Q: What does DFT-r2SCAN give for the Y-Fe-Co compound YFeCo [#74]?
A: The states at the Fermi level per eV per atom of its element (Y 4d) is 0.33, the states at the Fermi level per eV per atom of its element (Fe 3d) is 0.44 and the states at the Fermi level per eV per atom of its element (Co 3d) is 0.46.

Task: estimate the DFT-r2SCAN result for the Ta-Fe-Ru compound Ta5Fe4Ru [#123].
Answer: states at the Fermi level per eV per atom of its element (Ta 5d) 0.59, states at the Fermi level per eV per atom of its element (Fe 3d) 0.44 and states at the Fermi level per eV per atom of its element (Ru 4d) 0.28

Q: What does DFT-r2SCAN give for Ni5ZnSb (nickel zinc antimonide) [#123]?
A: The states at the Fermi level per eV per atom of its element (Ni 3d) is 0.73, the states at the Fermi level per eV per atom of its element (Zn 3d) is 0.013, the states at the Fermi level per eV per atom of its element (Sb 5s) is 0.029 and the states at the Fermi level per eV per atom of its element (Sb 5p) is 0.27.

Task: estimate the DFT-r2SCAN result for ScMnP (scandium manganese phosphide) [#62].
Answer: states at the Fermi level per eV per atom of its element (Sc 3d) 0.21, states at the Fermi level per eV per atom of its element (Mn 3d) 0.43 and states at the Fermi level per eV per atom of its element (P 3p) 0.037

Task: estimate the DFT-r2SCAN result for Hf3TiZn4 [P4/mmm].
Answer: states at the Fermi level per eV per atom of its element (Hf 5d) 0.36, states at the Fermi level per eV per atom of its element (Ti 3d) 0.46 and states at the Fermi level per eV per atom of its element (Zn 3d) 0.006

Q: What does DFT-r2SCAN give for the La-Ir-In compound LaIrIn2 [#63]?
A: The states at the Fermi level per eV per atom of its element (La 5d) is 0.57, the states at the Fermi level per eV per atom of its element (La 4f) is 0.071, the states at the Fermi level per eV per atom of its element (Ir 5d) is 0.31, the states at the Fermi level per eV per atom of its element (In 5s) is 0.055 and the states at the Fermi level per eV per atom of its element (In 5p) is 0.30.

Task: estimate the DFT-r2SCAN result for Al2OSi [#122].
Answer: states at the Fermi level per eV per atom of its element (Al 3p) 0.040, states at the Fermi level per eV per atom of its element (Si 3p) 0.094 and states at the Fermi level per eV per atom of its element (O 2p) 0.006

Q: What does DFT-r2SCAN give for TiCuGaAl [Pmmm]?
A: The states at the Fermi level per eV per atom of its element (Ti 3d) is 1.06, the states at the Fermi level per eV per atom of its element (Cu 3d) is 0.12, the states at the Fermi level per eV per atom of its element (Ga 4s) is 0.010, the states at the Fermi level per eV per atom of its element (Ga 4p) is 0.14 and the states at the Fermi level per eV per atom of its element (Al 3p) is 0.15.